DFT results

When orthorhombic TiTa2P (Cmcm) is calculated with r²SCAN, the Re(ε) at 633 nm is 2.8 and the dielectric loss factor ε″ at 633 nm wavelength is 23.